Q: What does r²SCAN give for Mg8NiSn2 (Immm)?
A: The abs. cross section per particle volume (small sphere in water, 400–700 nm) is 8.3 μm²/μm³ and the abs. cross section per particle volume (small sphere in water, 700–1350 nm) is 3.2 μm²/μm³.

Q: What does r²SCAN give for NpCe$_2$Ba$_3$N$_6$ (C2/m, monoclinic)?
A: The N(E$_F$) with SOC is 0.65 per eV per atom.

Q: What does r²SCAN+U give for CsBaCr3F12 (C2/c)?
A: The separation of the two highest valence bands in the VBM spin channel is 0.00 eV and the energy spacing ΔE between the α- and β-spin valence-band tops is 0.10 eV.

Q: What does r²SCAN give for SnInCu (F-43m, cubic)?
A: The DOS within ~0.2 eV of E$_F$ is 0.340 states/eV per atom and the mean Fermi velocity ⟨v$_F$⟩ is 11.90 10⁵ m/s.

Q: What does r²SCAN with spin–orbit coupling give for holes in BaMg2Se3 (Immm)?
A: The (S²σ/τ)_max at T = 300 K is 12 ×10¹⁰ W/(m K² s), the (S²σ/τ)_max at T = 600 K is 33 ×10¹⁰ W/(m K² s) and the (S²σ/τ)_max at T = 900 K is 54 ×10¹⁰ W/(m K² s).

Task: estimate the r²SCAN result for ordered ZnSn$_{0.5}$Si$_{0.5}$P$_2$ (I-4, tetragonal).
Answer: maximum longitudinal piezoelectric stress coefficient 0.02 C/m2, maximum longitudinal piezoelectric strain coefficient 0.2 pC/N, maximum piezoelectric strain constant in shear 1.0 pC/N, absolute value of the hydrostatic piezoelectric modulus d$_h$ 0.0 pC/N, largest longitudinal open-circuit electric field per unit uniaxial stress 2.3 mV m/N and largest electromechanical coupling k_t² 0.0 %

Q: What does r²SCAN give for MoScSi (Pnma, orthorhombic)?
A: The modulus of rigidity is 92.5 GPa, the E is 230 GPa, the Poisson coefficient is 0.24, the calculated density is 5.54 g cm⁻³, the B is 150 GPa and the A$_U$ is 0.34.

Task: estimate the HSE06 with spin–orbit coupling result for electrons in the conduction band of ordered Mg$_{0.5}$Zn$_{0.5}$Se (P-4m2, tetragonal).
Answer: S at carrier concentration 1e+18 cm⁻³ and T = 300 K -269 μV/K, S at carrier concentration 1e+19 cm⁻³ and T = 300 K -104 μV/K and S at carrier concentration 1e+20 cm⁻³ and T = 300 K -27 μV/K

Q: What does r²SCAN+U give for manganous fluoride (MnF$_2$) (Pbcn, orthorhombic)?
A: The conduction-band effective mass along c is 0.52 m_0, the electron mass parallel to the b-axis is 0.52 m_0 and the effective electron mass in the a direction is 0.53 m_0.

Task: estimate the GGA-PBEsol result for Al$_3$CuRu$_2$ (Cmmm, orthorhombic) (at 7.5 GPa).
Answer: minimum optical phonon frequency ω$_{min}$ at the Γ point (imaginary modes negative) 142.8 cm-1

Q: What does r²SCAN and r²SCAN+rVV10 give for Au$_2$BaGeSeS$_3$ (P1, triclinic)?
A: The RI for light linearly polarised in the direction θ = 55° (from z), φ = −90° (from x) is 2.425, the RI for light linearly polarised in the direction θ = 35° (from z), φ = 98° (from x) is 2.518 and the RI for light linearly polarised in the direction θ = 86° (from z), φ = 3° (from x) is 2.706.

Q: What does r²SCAN give for the Mössbauer hyperfine parameters of 99Ru in RuReV$_2$ (P4/mmm, tetragonal)?
A: The δ(Ru) relative to metallic Ru is 0.05 mm/s, the Ru quadrupole coupling constant is -0.13 mm/s, the V$_{zz}$(Ru) is -1.61 ×10²¹ V/m² and the quadrupole asymmetry parameter for ruthenium is 0.00.

Task: estimate the r²SCAN result for ThPb$_3$K$_2$F$_{12}$ (P-6, hexagonal).
Answer: modulus of rigidity 22 GPa and E 58 GPa

Task: estimate the HSE result for Cs2YNpS4 (P2/m).
Answer: computed minimum vertical gap between the valence and conduction bands 1.81 eV

Q: What does r²SCAN give for Na4FeU3N8 (C2/m)?
A: The paramagnetic Curie temperature θ$_p$ is -47 K.

Q: What does r²SCAN+rVV10 give for MnNa$_2$RbS$_4$ (I-42m, tetragonal)?
A: The ΔE$_f$ is -1.00 eV per atom.